First-principles data

[MACE-MPA-0 (machine-learned potential)] V3Mn4Ga (space group R-3m): unit cell volume (hexagonal axes) = 292.1 Å³, number of formula units Z = 3
[r²SCAN] Ca7Ni8Zn6Ge8 (space group Fm-3m): unit cell volume = 2057 Å³, number of atoms in the cell = 116
[SevenNet-0 (machine-learned potential)] trigonal AgMg6Pt2 (space group P-3m1, trigonal): unit cell volume = 160.7 Å³, number of atoms in the cell = 9
[GGA-PBEsol] PbMgSnTe3 (space group Imm2): unit cell volume = 363.7 Å³, number of atoms in the cell = 12
[GGA-PBEsol] monoclinic GeNi6Ru2Si3 (space group Pm, monoclinic): unit cell volume (12 atoms) = 137.8 Å³
[r²SCAN+U] triclinic Fe7O48P12Te (space group P1, triclinic): unit cell volume = 850.7 Å³, number of atoms in the cell = 68
[GGA-PBEsol] rhombohedral BiCl6Ga (space group R-3, rhombohedral): unit cell volume (hexagonal axes) = 588.4 Å³, number of formula units Z = 3, volume per atom = 24.51 Å³
[LDA] CuAg (space group P-6m2): unit cell volume (2 atoms) = 27.35 Å³
[r²SCAN+D3(BJ)] trigonal PtS6TiZr (space group P3m1, trigonal): unit cell volume (9 atoms) = 181.9 Å³
[SevenNet-0 (machine-learned potential)] hexagonal Mg2Ni (space group P6222): unit cell volume (18 atoms) = 307.4 Å³
[r²SCAN] trigonal Co2La6Mn (space group P-31m, trigonal): unit cell volume (Z = 1) = 273.9 Å³, volume per atom = 30.43 Å³
[BEEF-vdW] cubic CuInPd2 (space group Fm-3m, cubic): unit cell volume = 259.2 Å³, number of atoms in the cell = 16
[SevenNet-0+D3(BJ) (machine-learned potential)] Sr4Zr3TiO12 (space group Im-3m): unit cell volume = 557.4 Å³, number of formula units Z = 2
[GGA-PBEsol] orthorhombic S3Y2 (space group Fddd, orthorhombic): unit cell volume (Z = 16) = 2003 Å³
[r²SCAN] orthorhombic FeHfP (space group Pnma, orthorhombic): unit cell volume (Z = 4) = 168.6 Å³
[r²SCAN+rVV10] hexagonal CaIn3 (space group P63/mmc, hexagonal): unit cell volume (8 atoms) = 203.0 Å³